We ran r²SCAN on trigonal HfSi₃O₈ (P3m1, #156) and found that its volume of the unit cell is 235.3 Å³, its number of atoms in the cell is 12 and its volume per atom is 19.61 Å³.